Simulation summary

When Sc2InS [P63/mmc] (spin-orbit: if heavy) is calculated with DFT (r2SCAN), the ρ_ph(300 K) along the best-conducting direction (r2SCAN, SOC-corrected where applicable) is 29.97 μΩ cm, the resistivity along the most resistive direction divided by that along the least resistive (r²SCAN, any spin-orbit correction included) is 2.17, the resistivity due to phonon scattering at 77 K, calculated with Ziman's formula is 6.25 μΩ cm, the r2SCAN phonon-limited temperature coefficient of resistivity α at 300 K with any correction for spin-orbit coupling is 0.363 % per K, the electron transport relaxation time τ_tr at 300 K (Drude model, r2SCAN, incl. any SOC correction) is 11.4 fs and the plasma frequency (r2SCAN, with any SOC correction) is 3.42 eV.
When molybdenum [Im-3m] is calculated with DFT (r2SCAN), the ρ_ph(300 K) along the best-conducting direction (r2SCAN, SOC-corrected where applicable) is 5.47 μΩ cm.